Computed values

According to DFT (r2SCAN), La3V2N6 (space group I4/mmm) has a cell volume V of 304.2 Å³ and a number of formula units Z of 2.
At the DFT (r2SCAN) level, Ag₂PbSiSe₂Te₂ (space group C2, monoclinic) shows a unit cell volume of 454.7 Å³ and a number of atoms in the cell of 16.
At the MACE-MPA-0 (machine-learned potential) level, antiperovskite Cu₄N shows a conventional cell volume of 57.30 Å³, a number of atoms in the cell of 5 and a volume per atom of 11.46 Å³.
At the rev-vdW-DF2 level, Pt₂Sn₂MoWS₁₂ (space group C2, monoclinic) shows a unit cell volume of 756.2 Å³ and a number of formula units Z of 2.